DFT results

r2SCAN+rVV10 gives TlCuThSe₃ in Cmcm, orthorhombic a C11 of 86.9 GPa, a C12 of 26.9 GPa, a C13 of 17.7 GPa, a C22 of 40.3 GPa, a C23 of 23.2 GPa and a C33 of 107 GPa.
DFT-r2SCAN predicts that Zn₃TeS₂ in Cc, monoclinic (at T = 300 K) has an intragranular κ_lat along the a axis (grain size 100 nm) of 5.2 W/m·K, a grain-interior phonon thermal conductivity parallel to b at 100 nm grain size of 4.4 W/m·K and a grain-interior phonon thermal conductivity parallel to c at 100 nm grain size of 5.0 W/m·K.
HSE06+D3(BJ) gives NbSn₂Se₂S₄ in C2/m, monoclinic (+1.5% (001) biaxial strain, out-of-plane dimension fixed) a mean density of states in a window of roughly ±0.2 eV centred on EF of 0.168 states/eV per atom, a strain energy Es of 3.716 meV/atom and a ⟨σ∥⟩ (tension positive) of 1.613 GPa.
DFT-r2SCAN gives WC-type NbN in P-6m2 a 298 K rms displacement ⟨u_c²⟩^(1/2) of niobium atoms of 0.037 angstrom, a root-mean-square displacement of niobium perpendicular to the c axis at 298 K of 0.040 angstrom, a 298 K rms displacement ⟨u_c²⟩^(1/2) of nitrogen atoms of 0.055 angstrom and a root-mean-square displacement of nitrogen perpendicular to the c axis at 298 K of 0.057 angstrom.
DFT-r2SCAN predicts that SrNiGa₂ in Cmcm, orthorhombic has a small-sphere absorption in water over the 400–700 nm range of 24 μm²/μm³ and a small-sphere absorption in water over the 700–1350 nm range of 6.3 μm²/μm³.
optB88-vdW gives Sr₂Bi₂O₇ in Imma, orthorhombic (-0.8% uniaxial deformation along [001]) a cell volume per atom of 15.8 Å³/atom.
ensemble Monte Carlo (on r2SCAN's valleys corrected by HSE06, with an input set by hand) gives Cu₂MgSiSe₂S₂ in C2, monoclinic (bands: hse06, direction: fastest, kelvin: 300, field: 100, length: 50, height: 0.225) (remark: with an input chosen by hand) a maximum of the electron velocity–field curve of 1.15 10⁷ cm/s, a field required for 90% of maximum electron velocity of 23 kV/cm, a field strength at which the electron drift velocity vd peaks of 34 kV/cm, a (v_peak − vd(2E_peak))/v_peak for electrons of 27 %, a v_drift (electrons, F = 100 kV/cm) of 0.66 10⁷ cm/s and an ensemble-averaged electron energy at a field strength of 100 kV/cm of 0.240 eV.
DFT-HSE06 gives Mg₂SeTe in P3m1, trigonal a calculated bandgap energy of 2.63 eV.
DFT-r2SCAN predicts that Zr₆CoGa₂ in P6̄2m, hexagonal has a one-dimensional rms displacement of Zr atoms at 298 K of 0.080 angstrom, a one-dimensional rms displacement of Co atoms at 298 K of 0.086 angstrom and a one-dimensional rms displacement of Ga atoms at 298 K of 0.093 angstrom.
r2SCAN+rVV10 predicts that Tl₂Ac₂PaS₆ in C2/m, monoclinic has a hull distance of 120 meV/atom, an E_coh per atom of 5.16 eV per atom, a ρ_calc of 6.09 g/cm³ and a ΔHf (incl. SOC) of -1.703 eV per atom.
band alignment in G0W0 (on r2SCAN's bands) gives the (100) surface plane of BaSr₃Zr₄O₁₂ in I4mm, tetragonal (remark: from the mean of two faces 1.4 eV apart; the crystal distorts in a learned potential) a surface G₀W₀ ionization energy (IE) of the lowest-energy facet of 6.04 eV and an E_vac − E_CBM (G_0W_0) of 0.68 eV.
BEEF-vdW gives ZrRuAg₂ in I4/mmm, tetragonal (remark: without LO-TO splitting) a highest Γ-point phonon frequency of 197 cm-1.
r2SCAN with HSE06 band edges gives interstitial N in anti-bixbyite Mg₃N₂ (remark: further charges may be stable) a donor level (0/+) above Ev of 1.83 eV, a donor level (0/+) below Ec of 0.92 eV, an acceptor level (-/0) above Ev of 2.33 eV and an acceptor level (-/0) below Ec of 0.43 eV.
DFT-r2SCAN predicts that La₃Pd₂Pt₂Ge₄ in Immm, orthorhombic has a calculated bandgap energy of 0.00 eV.
r2SCAN+U shifted to the HSE06 gap predicts that Fe₂(SeO₄)₃ in R3̄, rhombohedral has a refractive index n (λ → ∞) of 1.83, an ion-clamped dielectric constant of 3.33, a 589 nm refractive index of 1.88, a birefringence in the long-wavelength limit of 0.001, a birefringence value (Δn) at λ = 589 nm of 0.001 and an Abbe number of 21.
DFT-HSE06 gives PuMgSnH in P4/nmm, tetragonal a calculated bandgap energy of 0.00 eV.